First-principles data

Q: What does DFT (r2SCAN) give for Ta3NbN4O4 (Cm) (under biaxial strain of -2% in the (100) plane)?
A: The longest Nb bond length in the first coordination shell is 2.261 Å and the ε⊥ (normal to the (100) plane) is 2.240 %.